DFT results

Task: estimate the r²SCAN result for S<sub>i</sub> in Hf<sub>5</sub>Sc (P-62m).
Answer: binding energy of one added S atom 2.69 eV, volume that one added S atom takes up 19.9 Å³ and change of the cell's net moment with one S atom added 0.00 μB